With PBEsol+DMFT, we obtain for Co2FeAl in Fm-3m, no. 225 (-2.4% uniaxial strain along [001]) a maximum PM-phase persistent d-shell moment of 2.532 Bohr magnetons and a largest instantaneous d-shell magnetic moment of 2.751 Bohr magnetons.
Calculations on BaCrWO6 in C2, no. 5 with r²SCAN+U yield an energy above the convex hull of 87 meV per atom and a ρ of 5.95 g/cm3.
With r²SCAN+U, we obtain for RbCoRuF6 in P-1, no. 2 a total magnetic moment per atom of 0.11 μ_B/atom.
With a dielectric-dependent hybrid with spin–orbit coupling, we obtain for Pb0.5Sr0.5HfO3/SrHfO3 (substrate: SrHfO3(001)) a barrier height for holes going from Pb0.5Sr0.5HfO3 to SrHfO3 of 1.232 eV, a computed band gap of Pb0.5Sr0.5HfO3 of 4.245 eV and a computed band gap of SrHfO3 of 6.437 eV.